Calculated properties

Formula & Space group & Method & Reflectance trough wavelength [nm] & Reflectivity at the dip wavelength [%] \\
\hline
AuIrTi6 & Pm-3, no. 200 & DFT-r2SCAN & 410 & 43 \\